Nb2HgO6 (Pbcn) / DFT-HSE06 / total spin moment per formula unit: 0.00 μB
Re2SnO6 (C2/m) / DFT-r2SCAN / total spin moment per formula unit: 0.00 μB
Co2Ni3Cu (P4/mmm) / DFT-r2SCAN / total spin moment per formula unit: 5.67 μB
Y2TiN2 (P21/m) / DFT-r2SCAN / total spin moment per formula unit: 0.00 μB
OsY2LaSi2 (Pnma) / DFT-r2SCAN / total spin moment per formula unit: 0.00 μB
Hf2InFeO6 (P-1) / r2SCAN+U (remark: the magnetic order is undecided) / total spin moment per formula unit: 4.0 μB
Sr2SbF (P2_1/c) / DFT-r2SCAN / total spin moment per formula unit: 0.00 μB
Ba2ZnOsO6 (Fm-3m) / DFT-r2SCAN / total spin moment per formula unit: 2.0 μB
MnFe3B2 (Fmm2) / DFT-HSE06 / total spin moment per formula unit: 11.15 μB
Co3CdO4 (R3m) / PBEsol+U (remark: not the ground state) / total spin moment per formula unit: 9.00 μB
Co3Ir3W2 (P-6m2) / LDA (VWN) (remark: another spin order may be lower) / total spin moment per formula unit: 1.09 μB
cubic RuSrO3 / AM05 (remark: not the ground state; doubtful) / total spin moment per formula unit: 1.76 μB
Ca2O2Cl2 (C2/m) / r2SCAN+rVV10 / total spin moment per formula unit: 0.00 μB
In4Rh3RuNi4Mg4 (P-43m) / DFT-r2SCAN / total spin moment per formula unit: 0.00 μB
Sn5TiO12 (Pc) / DFT-HSE06 / total spin moment per formula unit: 0.00 μB
FeMn (Pm-3m) / optB86b-vdW (remark: other calculations of this phase find no net moment) / total spin moment per formula unit: 3.05 μB